Calculations on BeGeAsP (Cc, monoclinic) with a photovoltaic cell's simulation (drift-diffusion, with HSE06's gap and AMSET on r2SCAN's bands) yield a PCE under a 520 nm laser of 17.0 %, a FF (laser, λ = 520 nm) of 66 %, a short-circuit responsivity under a 520 nm laser of 336 mA/W and a PV cell open circuit voltage under laser light (λ = 520 nm) of 0.76 V.